DFT results

Formula  Symmetry  Functional  Remark  Result
Mg5PdAl  P4/mmm  GGA-PBEsol  -  volume of the unit cell 141.6 Å³; number of atoms in the cell 7
SnCu2Ag2  I4mm, no. 107  GGA-PBEsol  doubtful: it relaxed to a cell whose proportions differ from the given one's by over 8%  cell volume (Z = 2) 159.9 Å³; volume per atom 15.99 Å³
NbZrN  P4/nmm, no. 129  r²SCAN  -  volume of the conventional unit cell 86.75 Å³; number of atoms in the cell 6; volume per atom 14.46 Å³
Al3GaN4  Pm, no. 6  HSE  -  unit cell volume (8 atoms) 85.04 Å³
GaIn2Mg3As3Se3  Pmn2_1, no. 31  HSE  -  unit cell volume (24 atoms) 636.2 Å³
PtSe2  Pa-3  r²SCAN  -  cell volume (12 atoms) 236.9 Å³; volume per atom 19.74 Å³
Rb2NaGdH6  Fm-3m  r²SCAN  -  cell volume V (40 atoms) 750.4 Å³; volume per atom 18.76 Å³
Al2AgNaCl8  I-4, no. 82  r2SCAN+rVV10  -  cell volume 568.6 Å³; number of atoms in the cell 24
TaRbSI2Cl2  C2, no. 5  r²SCAN  -  volume of the conventional unit cell 507.4 Å³; number of atoms in the cell 14
Pt8AgAu  P2/m  r²SCAN  -  unit-cell volume 156.3 Å³; number of formula units Z 1
NaO  P63/mmc  GGA-PBEsol  -  unit-cell volume (8 atoms) 99.00 Å³
CdAg2SiTeSe3  Cm, no. 8  r2SCAN+rVV10  -  unit cell volume 424.6 Å³; number of atoms in the cell 16
SnGe2C3Si2  P1, no. 1  HSE  -  unit cell volume 113.6 Å³; number of formula units Z 1; volume per atom 14.20 Å³
Bi2Co3S2  C2/m, no. 12  GGA-PBE  -  unit-cell volume 516.1 Å³; number of atoms in the cell 28
rhombohedral Bi  -  GGA-PBEsol  -  unit cell volume (hexagonal axes) 206.6 Å³; number of atoms in the cell 6; volume per atom 34.43 Å³
Ag3Rh2Mg4  P-3m1, no. 164  mBEEF  -  conventional cell volume 144.8 Å³; number of atoms in the cell 9; volume per atom 16.09 Å³